Sr2Mn(CO3)F5 (P21/c) by r²SCAN+U → 3d-projected electron count per Mn site in the occupied bands 4.8, VBM-referenced center of mass of the occupied Mn 3d partial DOS -3.76 eV, 2p-projected electron count per C site in the occupied bands 1.4, VBM-referenced center of mass of the occupied C 2p partial DOS -6.46 eV, 2p-projected electron count per O site in the occupied bands 4.8, VBM-referenced center of mass of the occupied O 2p partial DOS -3.65 eV
La4Al2S (C2/m) by r2SCAN meta-GGA → 5d-projected electron count per La site in the occupied bands 2.1, occupied La 5d band centre relative to E_F -1.56 eV, 4f-projected electron count per La site in the occupied bands 0.1, occupied La 4f band centre relative to E_F -1.41 eV, 3p-projected electron count per Al site in the occupied bands 2.2, occupied Al 3p band centre relative to E_F -1.15 eV
HoOs₂ (#194) by r2SCAN meta-GGA → 5d-projected electron count per Ho site in the occupied bands 2.2, occupied Ho 5d band centre relative to E_F -2.76 eV, 5d-projected electron count per Os site in the occupied bands 6.9, occupied Os 5d band centre relative to E_F -3.06 eV
Mg₅Pt₄Rh (#123) by r2SCAN meta-GGA → 4d-projected electron count per Rh site in the occupied bands 8.9, occupied Rh 4d band centre relative to E_F -1.84 eV, 5d-projected electron count per Pt site in the occupied bands 9.4, occupied Pt 5d band centre relative to E_F -3.34 eV